Computed values

Formula, Space group, System, Functional, Seebeck coefficient at 600 K (doping 1e+18 per cm³) [μV/K], Seebeck coefficient at 600 K (doping 1e+19 per cm³) [μV/K], Seebeck coefficient at 600 K (doping 1e+20 per cm³) [μV/K]
Bi₄GeTe₆S, P3̄m1, n-type carriers, HSE06+SOC, -46, -126, -87